tetragonal W2Ag2CuAl3 (P4mm), neutral antisite Cu on the W sublattice (next to 4 Ag and 8 Al), 32-atom cell, from the pure elements; GGA-PBEsol; energy of formation -0.90 eV
orthorhombic Mg3Ga (Pmmn), neutral Mg-site vacancy (site 1 of 2), 32-atom cell, Ga-rich; DFT-LDA (remark: doubtful: it includes the strain energy of another functional's geometry); energy of formation -0.08 eV
tetragonal Ca2Pt4ZnSi3 (P-4m2), neutral Pt-site vacancy (site 2 of 3), 40-atom cell, from the pure elements; PET-MAD-S 1.6 (machine-learned potential); energy of formation 1.69 eV
orthorhombic La2RhPtZn4 (Amm2), neutral Pt-site vacancy, 32-atom cell, from the pure elements; GGA-PBEsol (remark: doubtful: it relaxed to a cell whose proportions differ from the given one's by over 8%); energy of formation 2.05 eV
RbH4VO2F4 (C2/c), neutral F vacancy (site 2 of 2), 24-atom cell, from the pure elements; GGA-PBEsol; energy of formation 5.24 eV
trigonal Li5InTe3 (P-3m1), neutral Te-site vacancy, Te-rich; r2SCAN+rVV10; energy of formation 2.69 eV
trigonal Co2AlSi2 (P-3m1), neutral Co-site vacancy, Co-rich; r²SCAN; energy of formation 1.11 eV
VMnNi14 (P4/mmm), neutral B interstitial, 32-atom cell, from the pure elements; GGA-PBEsol; energy of formation -0.14 eV
trigonal Ge9Si2C (P3m1), neutral Ge-site vacancy (site 7 of 9), 48-atom cell, from the pure elements; r2SCAN+rVV10 (remark: doubtful: it includes the strain energy of another functional's geometry); energy of formation 2.17 eV
cubic Nb6PtGe (Pm-3), neutral Pt-site vacancy, 32-atom cell, from the pure elements; GGA-PBEsol; energy of formation 4.63 eV
orthorhombic SrZn2 (Imma), neutral Sr-site vacancy, Sr-rich; r²SCAN; energy of formation 1.95 eV
LaZr2NbO8 (I-4), neutral La interstitial, 24-atom cell, from the pure elements; GGA-PBEsol; energy of formation 3.09 eV
orthorhombic MnV2S3 (Immm), neutral Mn-site vacancy, Mn-rich; r²SCAN; energy of formation 1.19 eV
tetragonal La2RuPt3As4 (P-4m2), neutral Pt-site vacancy (5-fold site), 30-atom cell, from the pure elements; GGA-PBEsol; energy of formation 1.40 eV
triclinic Sn8Ge2S9Se (P1), neutral S-site vacancy (site 9 of 9), 40-atom cell, from the pure elements; DFT-LDA (remark: doubtful: it includes the strain energy of another functional's geometry); energy of formation 2.80 eV
zero-dimensional perovskite tetracesium lead hexabromide (R-3c), neutral Br-site vacancy, Br-rich; r2SCAN+rVV10; energy of formation 3.34 eV
In6NAs5 (Cm), neutral In vacancy (site 2 of 4), 36-atom cell, from the pure elements; r2SCAN+SOC (remark: doubtful: it includes the strain energy of another functional's geometry); energy of formation 3.61 eV
cubic Y3AlN (Pm-3m), neutral Y-site vacancy, Y-rich; r²SCAN; energy of formation 1.86 eV
tetragonal LaRuNAs (P4/nmm), neutral native La interstitial, 32-atom cell, from the pure elements; r2SCAN+D3(BJ)-ATM; energy of formation 2.95 eV
rhombohedral Ga2Al3N5 (R3m), neutral N-site vacancy (site 1 of 5), 40-atom cell, from the pure elements; GGA-PBEsol; energy of formation 3.71 eV
In2Ga2PSb3 (R-3m), neutral Ga-on-Sb antisite (next to 6 Ga), 32-atom cell, from the pure elements; DFT-LDA (remark: doubtful: it includes the strain energy of another functional's geometry); energy of formation 0.16 eV
monoclinic La4B2N5 (C2/m), neutral native N interstitial, 33-atom cell, from the pure elements; rSCAN (remark: doubtful: it includes the strain energy of another functional's geometry); energy of formation 0.40 eV
Lu2SiO5 (P21/c), neutral O vacancy, site 4e at 0.36 0.06 0.68, O-rich; r²SCAN; energy of formation 6.10 eV
orthorhombic Zn4S2SeTe (Pmm2), neutral antisite Se on the Te sublattice, 32-atom cell, from the pure elements; mBEEF (remark: doubtful: it includes the strain energy of another functional's geometry); energy of formation -0.73 eV